Simulation summary

Cd2MnI2Cl4 [#12]; r2SCAN+rVV10; unit cell volume (18 atoms): 518.8 Å³; volume per atom: 28.82 Å³
RbKCa2Sb2 [P4mm]; TPSSh; cell volume V (6 atoms): 244.7 Å³; volume per atom: 40.79 Å³
RbBaHgBi [#216]; DFT (r2SCAN); cell volume: 625.0 Å³; number of atoms in the cell: 16
PbGe3Sn2S2Se4 [#38]; rev-vdW-DF2; volume of the unit cell: 596.4 Å³; number of formula units Z: 2
Hg2TeS [#122]; r2SCAN+rVV10; conventional cell volume: 477.8 Å³; number of formula units Z: 4; volume per atom: 29.86 Å³
Zr4NiPd [I422]; r2SCAN+rVV10; cell volume V (Z = 2): 228.7 Å³; volume per atom: 19.05 Å³
BaSnO3 [#167]; DFT (PBEsol); unit cell volume (hexagonal axes): 420.2 Å³; number of atoms in the cell: 30
SnSi5C4Ge2 [#156]; hybrid DFT (HSE06); cell volume: 171.4 Å³; number of formula units Z: 1; volume per atom: 14.28 Å³
CrCu3 [#221]; rMS-RPBEl (remark: not the ground state; doubtful); cell volume V: 50.55 Å³; number of atoms in the cell: 4
YInCl6 [#12]; rev-vdW-DF2; volume of the unit cell (32 atoms): 898.7 Å³
Li2MgI4 [#65]; hybrid DFT (HSE06); unit cell volume: 431.4 Å³; number of formula units Z: 2
RbAg2As [I41/amd]; DFT (r2SCAN); unit cell volume: 528.5 Å³; number of atoms in the cell: 16
LiCaTeI [#160]; PBEsol+D3(BJ); cell volume V (hexagonal axes): 439.9 Å³; number of formula units Z: 3
CuC2NH2Br [#2]; rVV10; unit cell volume: 190.7 Å³; number of atoms in the cell: 14
Sc13Ni6In [R-3m]; DFT (r2SCAN); unit cell volume (hexagonal axes, 60 atoms): 1152 Å³
PbSe [#63]; rev-vdW-DF2; cell volume V: 229.6 Å³; number of formula units Z: 4
LiAu2BiCl6 [#148]; DFT (PBEsol); conventional cell volume (hexagonal axes, Z = 3): 714.4 Å³; volume per atom: 23.81 Å³
CsGaSeTe [#25]; SevenNet-l3i5 (machine-learned potential); cell volume: 162.7 Å³; number of formula units Z: 1
ordered In0.5Ga0.5N [#187]; SCAN; unit-cell volume (4 atoms): 52.57 Å³; volume per atom: 13.14 Å³
AgNCO [R3m]; optB88-vdW; volume of the unit cell (hexagonal axes, Z = 3): 182.8 Å³; volume per atom: 15.23 Å³
AgCuAuSn [F-43m]; DFT (PBE); unit-cell volume (16 atoms): 290.5 Å³
BaAg5 [#216]; DFT (PBEsol); cell volume V (24 atoms): 502.3 Å³
Y2MgSe3 [I4/mmm]; DFT (r2SCAN); volume of the conventional unit cell (Z = 2): 275.6 Å³
ZnAl2GeN4 [I-4]; DFT (r2SCAN); conventional cell volume (16 atoms): 173.4 Å³; volume per atom: 10.84 Å³